We ran r²SCAN on Co3MnS4 (P-43m) and found that its bulk modulus is 39 GPa.
When Ag₂HgSiSe₂Te₂ (Fmm2) is calculated with PET-OMAD-S (machine-learned potential), the bulk modulus is 48 GPa.
When intermetallic ScTa₄Mn₅ (P4/mmm) is calculated with r²SCAN, the bulk modulus is 152 GPa.
When scandium rhodium silicide (ScRh₃Si₇) (R3̄c) is calculated with r²SCAN, the bulk modulus is 173 GPa.
When Ag2HgSiS2Se2 (Fmm2) is calculated with LDA, the bulk modulus is 70 GPa.
When Sc2PdCu2 (I4/mmm) is calculated with r²SCAN, the bulk modulus is 116 GPa.
We ran r²SCAN on intermetallic TiRh₂Cu (P4/mmm) and found that its bulk modulus is 220 GPa.
When MoMnNi6 (P4/mmm) is calculated with r²SCAN, the bulk modulus is 214 GPa.